DFT results

zirconium pyroarsenate (ZrAs2O7) in Pnnm
functional: r2SCAN+SOC
valence spin splitting: 0.00 meV
valence spin splitting coefficient α: 0.00 eV Å
conduction spin splitting: 0.00 meV
conduction spin splitting coefficient α: 0.00 eV Å

LiHfPdIn in F-43m
functional: r2SCAN+SOC
valence spin splitting: 92 meV
conduction spin splitting: 0.00 meV

CuScSb2S5 in Cmc2_1
functional: r2SCAN+SOC
valence spin splitting: 0.00 meV
valence spin splitting coefficient α: 0.11 eV Å
conduction spin splitting: 0.00 meV
conduction spin splitting coefficient α: 0.23 eV Å

CsCu3TiS4 in P2_1/m
functional: r2SCAN+SOC
valence spin splitting: 0.00 meV
valence spin splitting coefficient α: 0.00 eV Å
conduction spin splitting: 0.00 meV
conduction spin splitting coefficient α: 0.00 eV Å

CoAsP in P21/c
functional: r2SCAN+SOC
valence spin splitting: 0.00 meV
valence spin splitting coefficient α: 0.00 eV Å
conduction spin splitting: 0.00 meV
conduction spin splitting coefficient α: 0.00 eV Å

RbNa2BS3 in Pmmn
functional: r2SCAN+SOC
valence spin splitting: 0.00 meV
valence spin splitting coefficient α: 0.00 eV Å
conduction spin splitting: 0.00 meV
conduction spin splitting coefficient α: 0.00 eV Å

C12H10N2O4SZn in C2/c
functional: r2SCAN+SOC
valence spin splitting: 0.00 meV
valence spin splitting coefficient α: 0.00 eV Å
conduction spin splitting: 0.00 meV
conduction spin splitting coefficient α: 0.00 eV Å

Ag2TaSbO6 in Fm-3m
functional: r2SCAN+SOC
valence spin splitting: 0.00 meV
valence spin splitting coefficient α: 0.00 eV Å
conduction spin splitting: 0.00 meV
conduction spin splitting coefficient α: 0.00 eV Å

RaSrMgWO6 in F-43m
functional: r2SCAN+SOC
valence spin splitting: 0.00 meV
conduction spin splitting: 0.00 meV

Na3POS3 in Cmc21
functional: r2SCAN+SOC
valence spin splitting: 0.00 meV
conduction spin splitting: 0.00 meV

LaGaPo2 in R-3m
functional: r2SCAN+SOC
valence spin splitting: 0.00 meV
valence spin splitting coefficient α: 0.00 eV Å
conduction spin splitting: 0.00 meV
conduction spin splitting coefficient α: 0.00 eV Å

PbCd2F8 in I-42m
functional: r2SCAN+SOC
valence spin splitting: 13 meV
conduction spin splitting: 0.00 meV

Cs2MgBe2S4 in C2/m
functional: r2SCAN+SOC
valence spin splitting: 0.00 meV
valence spin splitting coefficient α: 0.00 eV Å
conduction spin splitting: 0.00 meV
conduction spin splitting coefficient α: 0.00 eV Å

Fr2TeBr4Cl2 in I4/mmm
functional: r2SCAN+SOC
valence spin splitting: 0.00 meV
valence spin splitting coefficient α: 0.00 eV Å
conduction spin splitting: 0.00 meV
conduction spin splitting coefficient α: 0.00 eV Å

Rb2Pb2Se2S in C2/m
functional: r2SCAN+SOC
valence spin splitting: 0.00 meV
valence spin splitting coefficient α: 0.00 eV Å
conduction spin splitting: 0.00 meV
conduction spin splitting coefficient α: 0.00 eV Å

BiGaAlSe4 in P4/nnc
functional: r2SCAN+SOC
valence spin splitting: 0.00 meV
valence spin splitting coefficient α: 0.00 eV Å
conduction spin splitting: 0.00 meV
conduction spin splitting coefficient α: 0.00 eV Å